Computed values

Task: estimate the r2SCAN result for the sodium vanadium bromide Na3VBr6 (space group C2, #5).
Answer: shortest nearest-neighbor distance 2.565 Å